{"formula": "Pd3 Zr2", "sg": "#139", "xc": "r²SCAN", "mean Zr Bader volume [Å3]": 13.6, "mean Pd Bader volume [Å3]": 20.6}
{"formula": "77.3ZrO2·12.3Ta2O5·10.4La2O3 glass", "xc": "r2SCAN+rVV10", "remark": "a learned potential made the glass", "⟨Z*⟩ of La [e]": 4.38, "⟨Z*⟩ of O [e]": -2.53, "⟨Z*⟩ of Ta [e]": 5.77, "⟨Z*⟩ of Zr [e]": 5.13}
{"formula": "Al1 Po3 Sc1", "sg": "#40", "xc": "r2SCAN+rVV10", "electric field gradient (EFG) V_zz at scandium nuclei [×10²¹ V/m²]": -1.08, "Sc quadrupolar asymmetry parameter η_Q": 0.77, "abs(C_Q) for Sc [MHz]": 5.73, "position of the highest-frequency peak in the scandium NQR spectrum [MHz]": 1.15, "electric field gradient (EFG) V_zz at aluminum nuclei [×10²¹ V/m²]": -0.76, "Al quadrupolar asymmetry parameter η_Q": 0.08}
{"formula": "Au1 Sb5 Sr8", "sg": "#82", "xc": "r2SCAN+rVV10", "energy above the ground-state hull [meV per atom]": 0.0, "cohesive energy (E_coh) [eV per atom]": 3.59, "D_calc [g/cm3]": 5.14, "formation enthalpy with spin-orbit coupling [eV per atom]": -1.198}
{"formula": "Mo1 Ta1 W2", "sg": "#71", "case": "pressure: 16 GPa", "xc": "PBEsol", "DOS near E_F (about ±0.2 eV) [states/eV per atom]": 0.385, "⟨v_F⟩ [10⁵ m/s]": 8.221}
{"formula": "Ga40O60 glass", "case": "germanium on the gallium site", "xc": "HSE06", "remark": "this method failed its lab check; a learned potential made the glass", "CTL standard deviation across sites, (0/-1), relative to E_VBM [eV]": 0.35, "CTL standard deviation across sites, (+1/-1), relative to E_VBM [eV]": 0.27}
{"formula": "Ba2NpO5", "sg": "C2/c", "xc": "r²SCAN", "elastic shear modulus [GPa]": 36, "modulus of elasticity in tension [GPa]": 95}
{"formula": "amorphous InGaZnO4", "case": "Os on In's site, mean over sites", "xc": "r²SCAN", "remark": "the same calculation in HSE06 failed its lab check; a learned potential made the glass; only 3 of 6 sites gave a value", "(0/−) thermodynamic transition level above the valence band edge [eV]": 2.70}
{"formula": "C2 Er1 W1", "sg": "#62", "xc": "r2SCAN + SOC", "remark": "The undoped crystal's own electrons and holes change the coefficient by 10 μV/K or more up to 10²¹ per cm³ at 300 K, up to 10²¹ at 600 K and up to 10²¹ at 900 K, and the second set's often at heavier doping and lower temperature too. Those values, of which some even have their sign reversed, hang on the overlap, and on giving electrons and holes the same relaxation time. r2SCAN can close a real gap", "Seebeck coefficient along a at zero doping and T = 300 K [μV K⁻¹]": 3, "Seebeck coefficient along a at zero doping and T = 600 K [μV K⁻¹]": 8, "Seebeck coefficient along a at zero doping and T = 900 K [μV K⁻¹]": 12, "intrinsic Seebeck coefficient along the b axis at room temperature [μV K⁻¹]": 2, "intrinsic Seebeck coefficient along the b axis at 600 K [μV K⁻¹]": 7, "intrinsic Seebeck coefficient along the b axis at 900 K [μV K⁻¹]": 8}
{"formula": "Fe1 O12 P4", "sg": "#62", "xc": "r2SCAN+U", "energy above the ground-state hull [meV per atom]": 88, "D_calc [g/cm3]": 2.86}
{"formula": "Ca2 O6 Ta1 V1", "sg": "#2", "xc": "r2SCAN+U shifted to the HSE06 gap", "static refractive index n(0)": 2.14, "high-frequency relative permittivity": 4.58, "refractive index at 589 nm": 2.27, "optical birefringence (λ → ∞)": 0.172, "birefringence Δn at 589 nm": 0.356, "V-number": 6.7}
{"formula": "O5 Si2 Sr1", "sg": "#64", "xc": "GW (G0W0 from r2SCAN)", "calculated direct gap E_g^dir [eV]": 7.66, "quasiparticle weight at the valence band maximum": 0.81, "spectral weight of the quasiparticle peak at the CBM": 0.86, "calculated SOC-corrected band gap [eV]": 7.66, "calculated minimum vertical band gap in the presence of SOC [eV]": 7.66}
{"formula": "GaAl4Sb5", "sg": "Imm2", "case": "(010) surface, ending in GaSb over AlSb and, on the other side, ending in AlSb over AlSb, AlSb and AlSb", "xc": "r2SCAN+rVV10", "surface energy averaged over both terminations [J/m2]": 0.72, "depth of empty surface states below the conduction band minimum [eV]": 0.49, "average isotropic surface stress (positive = tensile) [N/m]": 0.5}
{"formula": "As1 Ca1 Mg1 P1 Sr1", "sg": "#36", "xc": "r2SCAN and r2SCAN+rVV10", "high-frequency relative permittivity": 7.34, "ionic dielectric constant": 6.88, "refractive index": 2.71, "refractive index anisotropy (Δn)": 0.042, "sub-bandgap reflectance": 0.212, "α_e [Å³ per formula unit]": 20.8}
{"formula": "Al2 Co2 Mn2 Ni1 Pt1", "sg": "#115", "xc": "r²SCAN", "local magnetic moment on Mn [μ_B]": 3.45, "local magnetic moment on Ni [μ_B]": 0.66, "local magnetic moment on Pt [μ_B]": 0.22, "local magnetic moment on Al [μ_B]": -0.08}
{"formula": "Ce1 O6 Ti2", "sg": "#162", "case": "(11-20) surface, 10.1 Å thin film", "xc": "r²SCAN", "calculated energy band gap [eV]": 1.93, "observed": "bulk Ce1 O6 Ti2 (C2/m): band gap = 2.7 eV"}